Simulation summary

formula, space group, method, nearest neighbours (Ni–As) [Å], nearest neighbours (Ni–Ni) [Å], nearest neighbours (Ni–Zn) [Å]
Ni₇ZnAs₂, "I4/mmm, No. 139", r²SCAN, 2.31, 2.50, 2.50